r2SCAN run on HfCo₃Si₂ [C2/m] finished: magnetic moment per formula unit = 0.00 μB
r2SCAN run on TaGa2 [Pnma] finished: total magnetic moment = 0.00 μB per formula unit